{"compound": "Nb3S4", "space_group": "P63/m", "system": "lanthanum at the niobium position, 16.7% La substitution", "method": "DFT (r2SCAN)", "lattice constant c [Å]": 3.455, "change in volume per atom [%]": 13.41}